Calculated properties

## BaCaCoF₆ (P3̄1c, #163)
r²SCAN+U results
shear modulus G: 19.4 GPa
elastic modulus: 52.5 GPa
negative ratio of transverse to axial strain: 0.35
mass per unit volume: 3.78 g/cm³
hydrostatic bulk modulus: 57.8 GPa
universal anisotropy: 1.6

## ScMgNiPd (F4̄3m, #216)
DFT-r2SCAN results
ΔHf: -0.55 eV/atom